DFT results

cubic InNi6Sc12 (Im-3) | r2SCAN meta-GGA (remark: the magnetic order is undecided) | net magnetization 0.12 μ_B/atom
La2ZnNiS6 (P21/c) | r2SCAN+rVV10 | net magnetization 0.00 μ_B/atom
hexagonal In3Pd2Lu3 (P-62m) | r2SCAN meta-GGA | net magnetization 0.00 μ_B/atom
CrF2 (P21/c) | r2SCAN meta-GGA | net magnetization 1.33 μ_B/atom
hexagonal Ta7BiO19 (P-6c2) | r2SCAN+rVV10 | net magnetization 0.00 μ_B/atom
tetragonal MnNaRb2F6 (I4/mmm) | r2SCAN+U (remark: the magnetic order is undecided) | net magnetization 0.40 μ_B/atom
Mn2IrRu2PtAl2 (P-4m2), on the lattice of Mn2IrCo2PtAl2 | DFT (PBEsol) | net magnetization 0.88 μ_B/atom
ellisite (Tl3AsS3) (R3m) | r2SCAN meta-GGA | net magnetization 0.00 μ_B/atom
6H-Ta2Ba4O9 (P63/m) | r2SCAN meta-GGA | net magnetization 0.00 μ_B/atom
triclinic TiLi2S3 (P-1) | r2SCAN meta-GGA | net magnetization 0.00 μ_B/atom
monoclinic CuCa3Sr (P21/m) | r2SCAN meta-GGA | net magnetization 0.00 μ_B/atom
orthorhombic Sc3BiO6 (Pbcm) | r2SCAN+rVV10 | net magnetization 0.00 μ_B/atom